First-principles data

AgAu$_{7}$ (space group Fm-3m, cubic) / r2SCAN / cell volume V (Z = 4) 559.7 Å³
Cs$_{4}$NiPtSe$_{4}$ (space group Cm, monoclinic) / PBEsol / cell volume V 630.7 Å³ / number of atoms in the cell 20
Rb$_{3}$(OH)$_{3}$·2H$_{2}$O (space group Pm, monoclinic) / r2SCAN / cell volume V (Z = 1) 189.8 Å³
KNaH$_{2}$O$_{2}$ (space group Pm, monoclinic) / PBE+D3 / cell volume V 78.09 Å³ / number of formula units Z 1
MgLaPd$_{2}$Ga (space group I-4m2, tetragonal) / HSE06 / cell volume V 206.5 Å³ / number of formula units Z 2
ordered Ga$_{0.75}$Al$_{0.25}$Sb$_{0.5}$As$_{0.5}$ (space group Fmm2, orthorhombic) / WC / cell volume V 824.6 Å³ / number of atoms in the cell 32 / volume per atom 25.77 Å³
Ag$_{3}$AsS$_{3}$ (space group R3c, rhombohedral) / r2SCAN / cell volume V (hexagonal axes, Z = 6) 910.3 Å³
Mg$_{7}$BeSi$_{16}$O$_{40}$ (space group P2, monoclinic) / r2SCAN / cell volume V 911.4 Å³ / number of formula units Z 1